Q: What does PBE with spin-orbit coupling give for TlSbSe2 (R3m)?
A: The DFT-PBE energy separation of the spin-split bands at the VB edge is 149 meV, the ΔE_spin at the CBM (GGA-PBE) is 189 meV, the PBE-calculated Rashba spin-orbit coupling strength at the bottom of the conduction band is 1.16 eV Å, the PBE degree of single-axis spin alignment at the conduction band edge is 50 % and the GGA-PBE valley splitting energy at the top of the valence band is 0.000 meV.